Calculated properties

Formula, Space group, Method, Result
BaMgMnS3, Cmcm, r2SCAN meta-GGA, average Bader volume per Ba atom 26.2 Å^3; average Bader volume per Mg atom 5.9 Å^3; average Bader volume per Mn atom 12.2 Å^3; average Bader volume per S atom 30.6 Å^3
BaAgMgF7, P2_1/c, r2SCAN meta-GGA, average Bader volume per Ag atom 12.3 Å^3; average Bader volume per Ba atom 23.6 Å^3; average Bader volume per Mg atom 4.5 Å^3; average Bader volume per F atom 13.7 Å^3
CaLaCoO4, I4mm, r²SCAN+U, average Bader volume per Ca atom 11.7 Å^3; average Bader volume per La atom 17.3 Å^3; average Bader volume per Co atom 6.9 Å^3; average Bader volume per O atom 12.2 Å^3
RhIrGe2, P2_1/m, r2SCAN meta-GGA, average Bader volume per Rh atom 16.6 Å^3; average Bader volume per Ir atom 18.6 Å^3; average Bader volume per Ge atom 13.2 Å^3
Ni3Cu2Zn2, C2/m, r2SCAN meta-GGA, average Bader volume per Ni atom 11.5 Å^3; average Bader volume per Cu atom 11.6 Å^3; average Bader volume per Zn atom 11.1 Å^3
Ba2YCu3O7, Pmmm, r2SCAN meta-GGA, average Bader volume per Ba atom 21.8 Å^3; average Bader volume per Y atom 11.8 Å^3; average Bader volume per Cu atom 10.4 Å^3; average Bader volume per O atom 12.2 Å^3
Tl2Ni2TeO6, C2/m, r²SCAN+U, average Bader volume per Tl atom 25.4 Å^3; average Bader volume per Ni atom 9.2 Å^3; average Bader volume per Te atom 8.8 Å^3; average Bader volume per O atom 13.2 Å^3
Ba5Hg2Sb4O2, C2/m, r²SCAN+rVV10, average Bader volume per Ba atom 27.0 Å^3; average Bader volume per Hg atom 27.4 Å^3; average Bader volume per Sb atom 38.6 Å^3; average Bader volume per O atom 18.0 Å^3